Compound & Space group & Functional & Energy above the ground-state hull [meV per atom] & Cohesive energy per atom [eV/atom] & Electronic density of states at the Fermi level N(E_F) [per eV per atom] & Bare Sommerfeld coefficient [mJ/(mol K²)] & Crystal density [g cm⁻³] \\
\hline
monoclinic Se3Zr2 & C2/m, #12 & r²SCAN & 12 & 5.37 & 0.50 & 5.95 & 5.99 \\
triclinic Mg2Y13 & P-1, #2 & r²SCAN & 56 & 3.77 & 0.82 & 28.9 & 4.16 \\